orthorhombic Cs2PbO3 [Cmcm, no. 63] by PBEsol → unit-cell volume 529.7 Å³, number of formula units Z 4, volume per atom 22.07 Å³
orthorhombic ScSCl [Pmmn, no. 59] by r2SCAN+rVV10 → unit cell volume 137.9 Å³, number of formula units Z 2, volume per atom 22.98 Å³
monoclinic V3MoC [C2/m, no. 12] by PBEsol → volume of the unit cell 241.8 Å³, number of formula units Z 4, volume per atom 12.09 Å³
tetragonal FeZn2 [I4/mmm, no. 139] by r2SCAN → unit cell volume 78.30 Å³, number of formula units Z 2
cubic Ga3AlN4 [P-43m, no. 215] by HSE06 → volume of the conventional unit cell 88.96 Å³, number of formula units Z 1
hexagonal LiCa2Sb [P6_3/mmc, no. 194] by PBE → conventional cell volume (8 atoms) 255.2 Å³
Ti3VIn2 [Amm2] by r2SCAN (remark: doubtful) → volume of the conventional unit cell 217.4 Å³, number of atoms in the cell 12
monoclinic AgSr2AuO4 [C2/m, no. 12] by HSE06 → unit cell volume (Z = 2) 250.6 Å³, volume per atom 15.66 Å³
C17H10Br2F2N6 [P21/m] by r2SCAN+rVV10 → unit cell volume 829.5 Å³, number of atoms in the cell 74
tetragonal Ba2AlO4 [I4/mmm, no. 139] by BEEF-vdW → unit-cell volume 212.2 Å³, number of formula units Z 2
SiGe [P-3m1] by GFN1-xTB (tight binding) → unit cell volume 92.20 Å³, number of atoms in the cell 4, volume per atom 23.05 Å³
CdSnO2 [P4/nmm] by MACE-MPA-0 (machine-learned potential) → unit cell volume (Z = 2) 160.8 Å³, volume per atom 20.10 Å³
rhombohedral ZnHgSTe [R3m, no. 160] by MACE-MPA-0 (machine-learned potential) → unit-cell volume (hexagonal axes) 339.1 Å³, number of formula units Z 3, volume per atom 28.26 Å³
tetragonal VWPd4 [P4/mmm, no. 123] by r2SCAN → cell volume V 88.17 Å³, number of formula units Z 1
orthorhombic TiGa [Pnma, no. 62] by PBEsol → unit cell volume 122.8 Å³, number of atoms in the cell 8
tetragonal Ba2HfO4 [I4/mmm, no. 139] by r2SCAN (remark: doubtful: two programs disagree under PBEsol) → unit cell volume (Z = 2) 232.4 Å³
hexagonal YPd3Al2 [P6/mmm, no. 191] by r2SCAN → cell volume (6 atoms) 104.5 Å³
tetragonal LaRhCuAl2 [P4/nmm, no. 129] by r2SCAN → unit cell volume 186.8 Å³, number of formula units Z 2
orthorhombic NbP2 (niobium diphosphide) [Immm, no. 71] by HSE06 → unit cell volume 191.3 Å³, number of atoms in the cell 12
triclinic IrWSe5 [P1, no. 1] by r2SCAN+rVV10 → volume of the conventional unit cell (Z = 7) 1073 Å³, volume per atom 21.89 Å³
LiScTe2 [R-3m] by r2SCAN+rVV10 → unit cell volume (hexagonal axes) 309.1 Å³, number of atoms in the cell 12
monoclinic ZrTiGeSi3 [C2, no. 5] by PBEsol → unit cell volume (12 atoms) 185.5 Å³
monoclinic In5BNAs5 [Cm, no. 8] by r2SCAN → unit-cell volume (24 atoms) 565.8 Å³
cubic perovskite SrFeO3 [Pm-3m] by r2SCAN → unit-cell volume (Z = 1) 56.15 Å³, volume per atom 11.23 Å³